DFT results

Ti7Ir6Pt3N3 (Pm-3m) by r²SCAN -> shear modulus 137 GPa, Young's modulus 353 GPa
trigonal PdO₂ (palladium dioxide) (#164) by r²SCAN+rVV10 -> shear modulus 54 GPa, Young's modulus 133 GPa
tetragonal Sr₂Ag₄Ga₃Sn (#115) by r²SCAN -> shear modulus 22.5 GPa, Young's modulus 60.1 GPa, Poisson ratio 0.34, density 6.84 g/cm³, hydrostatic bulk modulus 59.9 GPa, universal anisotropy index 0.51
NbCoRuRh (Pmmm) by r²SCAN -> shear modulus 117 GPa, Young's modulus 301 GPa, Poisson ratio 0.29, density 10.7 g/cm³, hydrostatic bulk modulus 237 GPa, universal anisotropy index 1.0
monoclinic Y₂Cr₂C₃ (#12) by r²SCAN -> shear modulus 91 GPa, Young's modulus 222 GPa
WRhPd (Imm2) by r²SCAN -> shear modulus 126 GPa, Young's modulus 329 GPa
orthorhombic Sr₄Ag₃In (#25) by r²SCAN -> shear modulus 12.4 GPa, Young's modulus 32.6 GPa, Poisson ratio 0.31, density 5.00 g/cm³, hydrostatic bulk modulus 28.3 GPa, universal anisotropy index 0.98
monoclinic Sr₄V₄O₁₁ (#6) by r²SCAN+U+rVV10 -> shear modulus 83 GPa, Young's modulus 209 GPa
tetragonal AgCu₂PTe₄ (#121) by r²SCAN+rVV10 -> shear modulus 21 GPa, Young's modulus 57 GPa
orthorhombic Sr₃In₈Ga₃ (#71) by r²SCAN -> shear modulus 17.8 GPa, Young's modulus 46.7 GPa, Poisson ratio 0.32, density 6.20 g/cm³, hydrostatic bulk modulus 41.9 GPa, universal anisotropy index 0.36
rhombohedral NaSr₃NbO₆ (#167) by r²SCAN -> shear modulus 57.0 GPa, Young's modulus 144 GPa, Poisson ratio 0.26, density 4.93 g/cm³, hydrostatic bulk modulus 101 GPa, universal anisotropy index 0.08
tetragonal Mn₆CoNi (#123) by r²SCAN -> shear modulus 82.8 GPa, Young's modulus 201 GPa, Poisson ratio 0.21, density 7.30 g/cm³, hydrostatic bulk modulus 116 GPa, universal anisotropy index 1.1
monoclinic Sr₂Au₂Ge (#12) by r²SCAN -> shear modulus 20.3 GPa, Young's modulus 53.4 GPa, Poisson ratio 0.32, density 7.78 g/cm³, hydrostatic bulk modulus 46.6 GPa, universal anisotropy index 0.48
tetragonal TiNiZn₅ (#123) by r²SCAN -> shear modulus 56.1 GPa, Young's modulus 144 GPa, Poisson ratio 0.28, density 7.07 g/cm³, hydrostatic bulk modulus 111 GPa, universal anisotropy index 1.3
ZnFe3N4 (P-43m) by r²SCAN -> shear modulus 52 GPa, Young's modulus 142 GPa
hexagonal CaIr₆Ge₃Si (#187) by r²SCAN -> shear modulus 103 GPa, Young's modulus 268 GPa, Poisson ratio 0.30, density 14.1 g/cm³, hydrostatic bulk modulus 228 GPa, universal anisotropy index 0.03
tetragonal CaY₂Au₃ (#123) by r²SCAN -> shear modulus 29.0 GPa, Young's modulus 77.2 GPa, Poisson ratio 0.33, density 9.62 g/cm³, hydrostatic bulk modulus 75.7 GPa, universal anisotropy index 0.03
rhombohedral As₈Te₃ (#166) by r²SCAN+D4 -> shear modulus 25 GPa, Young's modulus 61 GPa
triclinic CaZnSi₃O₈ (#2) by r²SCAN -> shear modulus 42.0 GPa, Young's modulus 108 GPa, Poisson ratio 0.29, density 3.13 g/cm³, hydrostatic bulk modulus 80.5 GPa, universal anisotropy index 0.78
trigonal PtAu₂Sb₆ (#162) by r²SCAN+rVV10 -> shear modulus 33.2 GPa, Young's modulus 88.6 GPa, Poisson ratio 0.34, density 9.58 g/cm³, hydrostatic bulk modulus 88.9 GPa, universal anisotropy index 0.22
tetragonal Y₂CoNi₃Si₄ (#115) by r²SCAN -> shear modulus 82.3 GPa, Young's modulus 208 GPa, Poisson ratio 0.26, density 5.96 g/cm³, hydrostatic bulk modulus 147 GPa, universal anisotropy index 0.31
orthorhombic SmSnBi (#63) by r²SCAN+rVV10 -> shear modulus 37 GPa, Young's modulus 92 GPa
orthorhombic LiRa₃Ti₅Ta₃O₂₁ (#36) by r²SCAN -> shear modulus 87 GPa, Young's modulus 221 GPa
Ta2BC (Cmcm) by r²SCAN -> shear modulus 180 GPa, Young's modulus 449 GPa
Ni3RuPt2 (C2/m) by r²SCAN -> shear modulus 111 GPa, Young's modulus 287 GPa
cubic Mn₂GaS₄ (#227) by r²SCAN -> shear modulus 33.1 GPa, Young's modulus 87.8 GPa, Poisson ratio 0.33, density 3.84 g/cm³, hydrostatic bulk modulus 84.3 GPa, universal anisotropy index 0.87
monoclinic Ag₂NiMn₂S₆ (#12) by r²SCAN -> shear modulus 14.8 GPa, Young's modulus 40.2 GPa, Poisson ratio 0.36, density 4.39 g/cm³, hydrostatic bulk modulus 34.7 GPa, universal anisotropy index 35
cubic CaYZnIn (#216) by r²SCAN -> shear modulus 33.1 GPa, Young's modulus 81.5 GPa, Poisson ratio 0.23, density 5.04 g/cm³, hydrostatic bulk modulus 50.7 GPa, universal anisotropy index 0.61
orthorhombic SbAsS₃ (#62) by r²SCAN+rVV10 -> shear modulus 16 GPa, Young's modulus 39 GPa
orthorhombic TaNiB (#63) by r²SCAN -> shear modulus 164.6 GPa, Young's modulus 411 GPa
trigonal CaLaZn₂Si₂ (#164) by r²SCAN -> shear modulus 51.1 GPa, Young's modulus 123 GPa, Poisson ratio 0.20, density 4.64 g/cm³, hydrostatic bulk modulus 65.9 GPa, universal anisotropy index 0.43
tetragonal Fe₆AlSi (#123) by r²SCAN -> shear modulus 69.2 GPa, Young's modulus 182 GPa, Poisson ratio 0.32, density 6.86 g/cm³, hydrostatic bulk modulus 164 GPa, universal anisotropy index 3.9